DFT (r2SCAN) predicts that cubic zirconium trihydride (ZrH3) [Pm-3n] has a cell volume V (8 atoms) of 57.12 Å³. DFT (r2SCAN) predicts that Ba2AlNbO6 [Fm-3m] has a cell volume V of 507.4 Å³ and a number of formula units Z of 4. Stillinger-Weber (force field) predicts that rhombohedral Hg7S5Se2 [R3m] has a cell volume V (hexagonal axes) of 1089 Å³, a number of formula units Z of 3 and a volume per atom of 25.94 Å³. DFT (r2SCAN) gives monoclinic ZnGePSb [Cc] a volume of the conventional unit cell of 380.8 Å³, a number of atoms in the cell of 16 and a volume per atom of 23.80 Å³. PET-MAD-S 1.6 (machine-learned potential) gives monoclinic NaAgF2 [P21/m] a unit-cell volume of 106.5 Å³, a number of atoms in the cell of 8 and a volume per atom of 13.31 Å³. DFT (r2SCAN) predicts that monoclinic CaFe2ScN3 [Cm] has a unit cell volume (14 atoms) of 175.3 Å³. optB88-vdW gives rhombohedral TiTaC2 [R-3m] a unit cell volume (hexagonal axes) of 127.9 Å³ and a number of atoms in the cell of 12. DFT (r2SCAN) predicts that hexagonal YRh3Cu2 [P6/mmm] has a cell volume (6 atoms) of 94.98 Å³ and a volume per atom of 15.83 Å³. PET-OMAD-S (machine-learned potential) gives zircon-type scandium orthovanadate a cell volume (Z = 4) of 278.6 Å³. DFT (PBEsol) gives trigonal Na3HCl2 [P-3m1] a conventional cell volume (6 atoms) of 117.6 Å³ and a volume per atom of 19.60 Å³. DFT (r2SCAN) predicts that cubic Ba6Y6CoPd24Zn8 [Pm-3m] has a unit cell volume of 900.5 Å³ and a number of atoms in the cell of 45. DFT (r2SCAN) gives orthorhombic TlSc2PuO8 [Cmmm] a cell volume of 313.4 Å³ and a number of formula units Z of 2. PET-OMat-S (machine-learned potential) gives rhombohedral Mg3ZnSTe3 [R3m] a volume of the unit cell (hexagonal axes) of 724.7 Å³ and a number of formula units Z of 3. DFT (r2SCAN) predicts that wolframite-type indium orthovanadate has a volume of the conventional unit cell of 131.6 Å³ and a number of formula units Z of 2. DFT (r2SCAN) gives tetragonal HfNb5Mo6 [P4/mmm] a cell volume V of 204.2 Å³ and a number of atoms in the cell of 12. DFT (r2SCAN) predicts that cubic barium difluoride has a unit cell volume (12 atoms) of 237.6 Å³ and a volume per atom of 19.80 Å³. r²SCAN+rVV10 predicts that triclinic Y[B(OH)4](SO4)·2H2O [P-1] has a unit-cell volume (Z = 2) of 385.1 Å³. r²SCAN+D3(BJ) gives monoclinic TiMo2S5Se [Cm] a conventional cell volume (18 atoms) of 333.3 Å³. DFT (PBE) predicts that calcite-type magnesium carbonate has a cell volume V (hexagonal axes) of 296.6 Å³ and a number of atoms in the cell of 30. DFT (r2SCAN) predicts that rhombohedral Y3RhO6 [R-3] has a unit cell volume (hexagonal axes, 60 atoms) of 819.0 Å³. DFT (LDA) gives monoclinic Ga3SeS [P2/m] a conventional cell volume (10 atoms) of 190.0 Å³ and a volume per atom of 19.00 Å³. DFT (r2SCAN) gives orthorhombic PtRu5Al6 [Cmmm] a unit-cell volume of 320.2 Å³, a number of atoms in the cell of 24 and a volume per atom of 13.34 Å³. r²SCAN+rVV10 predicts that Li2C6I [R3m] has a cell volume (hexagonal axes, Z = 3) of 342.4 Å³. r²SCAN+U predicts that rhombohedral SrMn(SeO4)2 [R-3] has a conventional cell volume (hexagonal axes, Z = 3) of 477.0 Å³ and a volume per atom of 13.25 Å³. WC predicts that orthorhombic LuAu3 [Pmmn] has a unit cell volume of 149.7 Å³ and a number of formula units Z of 2. DFT (PBE) predicts that tetragonal strontium acetylide has a volume of the unit cell of 115.4 Å³ and a number of formula units Z of 2. DFT (PBEsol) gives rhombohedral AlGaO3 [R3c] a unit-cell volume (hexagonal axes) of 273.4 Å³ and a number of formula units Z of 6. DFT (PBE) predicts that Sn5Si3 [P-43m] has a cell volume V of 238.9 Å³, a number of formula units Z of 1 and a volume per atom of 29.86 Å³. hybrid DFT (HSE06) gives trigonal Cd2Mg2SeTe3 [P3m1] a volume of the conventional unit cell (8 atoms) of 261.2 Å³. DFT (PBEsol) predicts that trigonal Li2MnN2 [P-3m1] has a unit cell volume of 41.01 Å³ and a number of atoms in the cell of 5. DFT (r2SCAN) predicts that rhombohedral PbHgSe2 [R-3m] has a unit-cell volume (hexagonal axes, Z = 3) of 317.5 Å³. PET-OMat-S (machine-learned potential) gives Y2Mg3Cd5 [Amm2] a unit cell volume (20 atoms) of 496.8 Å³.